Calculations on Pb3La5Sb (P6_3/mcm, No. 193) with DFT-r2SCAN yield an ε_2 at 0.5 eV excluding the intraband (Drude) term of 31, an ε_2 at 0.75 eV excluding the intraband (Drude) term of 37, an ε_2 at 1 eV excluding the intraband (Drude) term of 24, an ε_2 at 1.25 eV excluding the intraband (Drude) term of 17, an ε_2 at 1.5 eV excluding the intraband (Drude) term of 17 and an ε_2 at 2 eV excluding the intraband (Drude) term of 18.
With r²SCAN+rVV10, we obtain for Fe(C3H6O)2(SCN)2 (P-1) a bulk-to-shear modulus ratio of 2.45, a speed of sound (longitudinal) of 3.71 km s⁻¹, a shear wave velocity of 1.91 km s⁻¹, an average sound velocity of 2.13 km s⁻¹, a Debye temperature θ_D of 286 K and a minimum lattice thermal conductivity of 0.85 W/m-K.